First-principles data

When LiBaNpO₅ (C2/c) is calculated with r2SCAN, the unit cell volume is 514.6 Å³ and the number of atoms in the cell is 32.

When wurtzite HgSe is calculated with vdW-DF3-opt1, the unit cell volume (4 atoms) is 117.7 Å³.

We ran PBEsol on Pb₅HgSe₆ (C2/m) and found that its unit cell volume (Z = 2) is 660.2 Å³ and its volume per atom is 27.51 Å³.

We ran PBEsol on MgFePd6 (I4mm) and found that its unit cell volume is 231.2 Å³ and its number of atoms in the cell is 16.

When SBr₂·H₂O (P2₁) is calculated with r2SCAN+D4, the unit cell volume (Z = 2) is 237.1 Å³.

We ran PET-OMAD-S (machine-learned potential) on SnPbAuI7 (P1) and found that its unit cell volume (Z = 1) is 373.1 Å³.

We ran r2SCAN+rVV10 on K₃ErSc₂Te₆ (C2/m) and found that its unit cell volume is 785.5 Å³, its number of atoms in the cell is 24 and its volume per atom is 32.73 Å³.

We ran r2SCAN on HfMn₆Sn₆ (P6/mmm) and found that its unit cell volume is 242.1 Å³ and its number of formula units Z is 1.

We ran HSE06 on SrLaBiZrO6 (R3) and found that its unit cell volume (hexagonal axes, Z = 3) is 480.4 Å³ and its volume per atom is 16.01 Å³.

When Hf2CuSi2 (C2/m) is calculated with r2SCAN, the unit cell volume is 315.6 Å³ and the number of atoms in the cell is 20.

We ran LDA on CaCl2-type CaBr2 (Pnnm) and found that its unit cell volume is 178.9 Å³ and its number of atoms in the cell is 6.

When AlVO₄ (P2/c) is calculated with BLYP, the unit cell volume (Z = 2) is 116.2 Å³.

We ran r2SCAN on Cd₆S₄TeSe (C2) and found that its unit cell volume (Z = 2) is 532.6 Å³.

We ran r2SCAN on TaVC₂ (P3m1) (remark: doubtful) and found that its unit cell volume is 149.9 Å³ and its number of atoms in the cell is 12.

We ran PBEsol on Pd₅Hg (Cmmm) and found that its unit cell volume is 183.5 Å³, its number of formula units Z is 2 and its volume per atom is 15.29 Å³.

We ran LDA on GeSiO4 (C2) and found that its unit cell volume (24 atoms) is 342.4 Å³.